Calculated properties

| crystal | space group | method | result |
|---|---|---|---|
| monoclinic lanthanum tantalate (LaTaO4) | C2/m, #12 | GGA-PBEsol | cell volume V (Z = 4) 396.1 Å³ |
| monoclinic intermetallic La4Ni2Hg3 | P2/m, #10 | r²SCAN | cell volume V (Z = 1) 228.9 Å³; volume per atom 25.43 Å³ |
| Sc4PtInAlGa | R3m | MACE-MPA-0 (machine-learned potential) | cell volume V (hexagonal axes, 24 atoms) 476.5 Å³ |
| monoclinic Ni2MnSe4 (nickel manganese selenide) | C2/m, #12 | r²SCAN | cell volume V (14 atoms) 255.8 Å³; volume per atom 18.27 Å³ |
| Ti3SiB | Cmcm | GGA-PBEsol | cell volume V (20 atoms) 276.7 Å³; volume per atom 13.83 Å³ |
| triclinic Ag2AuIrCl8 (silver gold iridium chloride) | P-1, #2 | r2SCAN+rVV10 | cell volume V 270.1 Å³; number of atoms in the cell 12 |
| trigonal intermetallic Ni3Pt2Sn4 | P3m1, #156 | r²SCAN | cell volume V 157.0 Å³; number of atoms in the cell 9 |
| trigonal intermetallic PdAuSn2 | P-3m1, #164 | MACE-MPA-0 (machine-learned potential) | cell volume V (Z = 1) 88.53 Å³; volume per atom 22.13 Å³ |